First-principles data

compound; space group; system; functional; electron effective mass [m_e]
PbGeSi4N8; I-4; +1.5% shear strain between [100] and [001]; mBJ; 0.46